First-principles data

crystal  symmetry  functional  result
cubic AlNi2W  Fm-3m  PET-OMat-S (machine-learned potential)  unit cell volume (16 atoms) 206.0 Å³
orthorhombic PdCaO3  Pnma  DFT (r2SCAN)  unit cell volume 228.6 Å³; number of atoms in the cell 20; volume per atom 11.43 Å³
tetragonal HgMgAgTlSe4  I-4  DFT (r2SCAN)  unit cell volume (Z = 2) 456.6 Å³; volume per atom 28.54 Å³
monoclinic Pb6S3SeTe2  C2/m  hybrid DFT (HSE06)  unit cell volume (Z = 2) 709.1 Å³; volume per atom 29.55 Å³
triclinic C16H12N8Se2  P-1  rVV10  unit cell volume (Z = 1) 400.1 Å³
CsCl-type SrTe  -  PET-OMAD-S (machine-learned potential)  unit cell volume (Z = 1) 64.73 Å³
triclinic Sc4Sb4SeS11  P1  r²SCANh  unit cell volume (20 atoms) 458.6 Å³
trigonal BeCdSeTe  P3m1  PET-OMAD-S (machine-learned potential)  unit cell volume 99.64 Å³; number of atoms in the cell 4
monoclinic Zn2Cd3STe4  Cm  PET-OMat-S (machine-learned potential)  unit cell volume 625.6 Å³; number of formula units Z 2; volume per atom 31.28 Å³
Ca6AuZn5  Cmmm  DFT-PBEsol  unit cell volume (Z = 2) 560.7 Å³
AgCuF6  C2  SevenNet-l3i5 (machine-learned potential)  unit cell volume (Z = 2) 205.6 Å³; volume per atom 12.85 Å³
monoclinic Sb3Se4  C2/m  BEEF-vdW  unit cell volume (14 atoms) 424.5 Å³
tetragonal Mo2RuNb  P4/mmm  DFT-PBEsol  unit cell volume (4 atoms) 61.35 Å³
trigonal NaLiB2F8  P-3m1  DFT-PBE  unit cell volume 147.2 Å³; number of formula units Z 1
trigonal SnInPdMg  P3m1  hybrid DFT (HSE06)  unit cell volume 92.33 Å³; number of atoms in the cell 4; volume per atom 23.08 Å³
rhombohedral SnGeS2  R-3m  MACE-MPA-0 (machine-learned potential)  unit cell volume (hexagonal axes, 12 atoms) 270.8 Å³